Calculated properties

When Dy₅C₂Br₉ in P2₁/c is calculated with r2SCAN+rVV10, the unit cell volume (64 atoms) is 1784 Å³.
When Zn₃Cu₅Mg₄Sc₂ in R3̄m is calculated with DFT-r2SCAN, the unit cell volume (hexagonal axes, Z = 3) is 660.2 Å³.
When TiCo4Au in F-43m is calculated with SevenNet-0 (machine-learned potential), the unit cell volume (Z = 4) is 309.4 Å³ and the volume per atom is 12.89 Å³.
We ran PET-OMat-S (machine-learned potential) on Pb₂Ga₄Ca₃ in C2/m and found that its unit cell volume (18 atoms) is 464.5 Å³ and its volume per atom is 25.81 Å³.
When BaMgHg2Al2 in P-3m1 is calculated with HISS+SOC, the unit cell volume is 148.3 Å³, the number of atoms in the cell is 6 and the volume per atom is 24.72 Å³.
We ran PET-OMat-S (machine-learned potential) on Zn₂CdBeTe₄ in Cm and found that its unit cell volume is 468.6 Å³ and its number of formula units Z is 2.
When Cd₄TeS₃ in P4̄3m is calculated with DFT-PBE, the unit cell volume (8 atoms) is 227.4 Å³.
When FeNbHf₂ in P4/nmm is calculated with DFT-r2SCAN, the unit cell volume (8 atoms) is 146.2 Å³.
We ran DFT-r2SCAN on Rh₃Ti in Pm3̄m and found that its unit cell volume is 55.99 Å³ and its number of formula units Z is 1.
When Zn₄MgLa in P6/mmm is calculated with DFT-r2SCAN, the unit cell volume is 118.9 Å³ and the number of atoms in the cell is 6.
When InTl₂Eu₄Dy in I4/mcm is calculated with PBE+U, the unit cell volume is 1111 Å³ and the number of atoms in the cell is 32.
We ran DFT-PBEsol on SnYLa₂N in P4/mmm and found that its unit cell volume (5 atoms) is 121.6 Å³.